* Mg2MnS6Sc2 (C2/m), temperature: 600 K: r2SCAN median phonon mean free path for heat conduction 11 nm, median phonon group velocity (heat-carrying modes) 3.4 km s⁻¹, thermal-conductivity-weighted median phonon lifetime 2.9 ps
* CoOSeSr (P6_3mc), temperature: 300 K: r2SCAN median phonon mean free path for heat conduction 27 nm, median phonon group velocity (heat-carrying modes) 2.1 km s⁻¹, thermal-conductivity-weighted median phonon lifetime 12 ps
* monoclinic ScOF (P21/c), at 300 K: r2SCAN median phonon mean free path for heat conduction 10 nm, median phonon group velocity (heat-carrying modes) 3.7 km s⁻¹, thermal-conductivity-weighted median phonon lifetime 2.8 ps
* Ba3MgSi2 (Ibam), temperature: 600 K: r2SCAN median phonon mean free path for heat conduction 12 nm, median phonon group velocity (heat-carrying modes) 1.7 km s⁻¹, thermal-conductivity-weighted median phonon lifetime 6.7 ps
* PtN2 (Pa-3), at 300 K: r2SCAN median phonon mean free path for heat conduction 630 nm, median phonon group velocity (heat-carrying modes) 3.7 km s⁻¹, thermal-conductivity-weighted median phonon lifetime 130 ps
* ordered ZnSnSb1.5As0.5 (C2), temperature: 600 K: r2SCAN+rVV10 median phonon mean free path for heat conduction 86 nm, median phonon group velocity (heat-carrying modes) 2.1 km s⁻¹, thermal-conductivity-weighted median phonon lifetime 42 ps
* BaGa2S2Te2 (Cccm), temperature: 600 K: r2SCAN+rVV10 median phonon mean free path for heat conduction 5.9 nm, median phonon group velocity (heat-carrying modes) 1.6 km s⁻¹, thermal-conductivity-weighted median phonon lifetime 3.6 ps
* FO3SeY (P2_1/c), temperature: 300 K: r2SCAN median phonon mean free path for heat conduction 22 nm, median phonon group velocity (heat-carrying modes) 2.6 km s⁻¹, thermal-conductivity-weighted median phonon lifetime 6.5 ps
* MgSn2O3 (Pnma), at 600 K: r2SCAN median phonon mean free path for heat conduction 9.7 nm, median phonon group velocity (heat-carrying modes) 2.1 km s⁻¹, thermal-conductivity-weighted median phonon lifetime 4.4 ps
* Ca3N2OZn (P4/mmm), temperature: 300 K: r2SCAN median phonon mean free path for heat conduction 32 nm, median phonon group velocity (heat-carrying modes) 3.5 km s⁻¹, thermal-conductivity-weighted median phonon lifetime 8.2 ps
* Bi6O12Te (R-3), temperature: 600 K: r2SCAN+rVV10 median phonon mean free path for heat conduction 9.4 nm, median phonon group velocity (heat-carrying modes) 2.0 km s⁻¹, thermal-conductivity-weighted median phonon lifetime 4.4 ps
* niobium oxytrichloride (NbOCl3) (P-42_1m), temperature: 300 K: r2SCAN+rVV10 median phonon mean free path for heat conduction 9.7 nm, median phonon group velocity (heat-carrying modes) 4.9 km s⁻¹, thermal-conductivity-weighted median phonon lifetime 1.1 ps
* magnesium telluride (MgTe) (Pmmn), temperature: 300 K: r2SCAN+rVV10 median phonon mean free path for heat conduction 19 nm, median phonon group velocity (heat-carrying modes) 1.4 km s⁻¹, thermal-conductivity-weighted median phonon lifetime 15 ps
* FeTeZr (F-43m), temperature: 300 K: r2SCAN median phonon mean free path for heat conduction 40 nm, median phonon group velocity (heat-carrying modes) 3.1 km s⁻¹, thermal-conductivity-weighted median phonon lifetime 12 ps
* BaS3Sr2 (P-3m1), temperature: 300 K: r2SCAN+rVV10 median phonon mean free path for heat conduction 42 nm, median phonon group velocity (heat-carrying modes) 2.4 km s⁻¹, thermal-conductivity-weighted median phonon lifetime 19 ps
* Au2O4Zn (I4_1/amd), temperature: 600 K: r2SCAN median phonon mean free path for heat conduction 13 nm, median phonon group velocity (heat-carrying modes) 2.4 km s⁻¹, thermal-conductivity-weighted median phonon lifetime 5.8 ps
* stranskiite (As2CuO8Zn2), temperature: 600 K: r2SCAN median phonon mean free path for heat conduction 15 nm, median phonon group velocity (heat-carrying modes) 2.7 km s⁻¹, thermal-conductivity-weighted median phonon lifetime 4.8 ps
* D019 MoRh3, temperature: 600 K: r2SCAN median phonon mean free path for heat conduction 11 nm, median phonon group velocity (heat-carrying modes) 2.0 km s⁻¹, thermal-conductivity-weighted median phonon lifetime 5.5 ps
* Li2S4SnSr (I-42m), temperature: 600 K: r2SCAN median phonon mean free path for heat conduction 7.6 nm, median phonon group velocity (heat-carrying modes) 2.4 km s⁻¹, thermal-conductivity-weighted median phonon lifetime 2.8 ps
* AgAu2O4 (I41/a), at 600 K: r2SCAN median phonon mean free path for heat conduction 33 nm, median phonon group velocity (heat-carrying modes) 2.1 km s⁻¹, thermal-conductivity-weighted median phonon lifetime 16 ps
* Ba4NiO8Sb (Cmmm), temperature: 600 K: r2SCAN+U median phonon mean free path for heat conduction 17 nm, median phonon group velocity (heat-carrying modes) 2.6 km s⁻¹, thermal-conductivity-weighted median phonon lifetime 6.1 ps
* BaCs2S4Th (P2/m), temperature: 300 K: r2SCAN+rVV10 median phonon mean free path for heat conduction 14 nm, median phonon group velocity (heat-carrying modes) 1.6 km s⁻¹, thermal-conductivity-weighted median phonon lifetime 10 ps
* Li2O7P2Pd (Imma), temperature: 300 K: r2SCAN median phonon mean free path for heat conduction 38 nm, median phonon group velocity (heat-carrying modes) 2.4 km s⁻¹, thermal-conductivity-weighted median phonon lifetime 13 ps
* Mg2NiO3 (P-3m1), temperature: 600 K: r2SCAN+U median phonon mean free path for heat conduction 11 nm, median phonon group velocity (heat-carrying modes) 4.6 km s⁻¹, thermal-conductivity-weighted median phonon lifetime 2.5 ps